Calculated properties

When the Ca-Pd compound Ca$_9$Pd [P6$_3$/mcm, hexagonal] (wavelength: 633, thickness: 10) is calculated with DFT (r2SCAN), the colour coordinate a* is -1, the b* component in CIE L*a*b* color space is 6, the C* is 6, the solar absorptance of a flat surface is 26 %, the light transmittance τ$_v$ of a layer of thickness 10 nm under daylight illumination is 62 % and the width of the hyperbolic energy window is 0.00 eV.